Computed values

According to r2SCAN meta-GGA, CrNiPd4 in C2/m, monoclinic has an average volume per atom of 14.2 Å³/atom. According to SevenNet-l3i5 (machine-learned potential), Ag2CuSn in Amm2, orthorhombic (remark: without LO-TO splitting) has a highest phonon wavenumber at q = 0 (without LO–TO splitting) of 160 1/cm. According to PBE+U, Ca2Fe2O5 in Pnma, orthorhombic has a rigidity modulus μ of the isotropic aggregate of 53.0 GPa, a polycrystalline Young's modulus E of 139 GPa, an isotropic transverse contraction ratio of 0.310, a C11 of 192 GPa, a C12 of 85.8 GPa and a C13 of 85.3 GPa. At the HSE06 hybrid DFT level, K2MgCl2I2 in I4/mmm, tetragonal shows an average volume per atom of 32.6 Å³/atom. At the rev-vdW-DF2 level, a neutral Si vacancy (site 4 of 7) in PdNi7GeSi7 in Pm (32-atom cell) shows an electronic density of states near the Fermi level (within about 0.4 eV) of 0.314 states/eV per atom. At the DFT (PBEsol) level, a neutral phosphorus-site vacancy in Rb3LuP2O8 in P-3m1, trigonal (calculated in a cell of 42 atoms) shows a cell spin magnetic moment of 1 μB and a largest local spin magnetic moment μ_spin of 0.290 μB. At the r2SCAN meta-GGA level, ZrTa3Sn2 in Fmm2, orthorhombic shows an average volume per atom of 20.4 Å³/atom. According to DFT (PBEsol), HfRuCoAl in F-43m has a lowest zone-center optical phonon frequency (negative if imaginary) of 197.5 1/cm. At the HSE06 hybrid DFT level, BaPb2HgF8 in Pmmm, orthorhombic shows a calculated direct band gap of 4.07 eV, a calculated band-gap energy (incl. SOC) of 3.93 eV and a calculated direct band gap with SOC of 3.98 eV. At the r2SCAN meta-GGA level, Sr2NbN3 in C2/c shows an elastic constant C46 of -5.5 GPa. At the WC level, Sr2Mg2SeS3 in Pmm2, orthorhombic shows an electron effective mass of 0.47 m₀. At the r2SCAN meta-GGA level, a SrCd2In(104) slab in Amm2, orthorhombic shows a γ_surf of 0.70 J/m^2. At the r2SCAN with HSE06 band edges level, a zinc-on-platinum antisite in double perovskite La2ZnPtO6 (at the chemical potential limit most favorable to the defect) (remark: further charges may be stable) shows a formation energy for EF in the middle of the band gap of -0.02 eV. According to r2SCAN meta-GGA, Ba5CaAu4 in C2/m, monoclinic has a number of 5p electrons per barium atom in filled states of 6.0, an EF-referenced center of mass of the occupied Ba 5p partial DOS of -14.52 eV, a number of 5d electrons per gold atom in filled states of 9.9 and an EF-referenced center of mass of the occupied Au 5d partial DOS of -4.83 eV. According to r2SCAN meta-GGA, Pd4Cu3Zn in I4/mmm has a real dielectric function ε1(633 nm) of -8.3 and an optical dielectric constant (imaginary part, 633 nm) of 21. At the r2SCAN meta-GGA level, LiNi5Sn3 in Cmcm shows a modulus of rigidity of 41 GPa and a tensile modulus of 113 GPa.